First-principles data

Formula	Symmetry	Functional	Volume per atom [A^3/atom]
In$_2$RuSc$_5$	#55	r2SCAN	21.5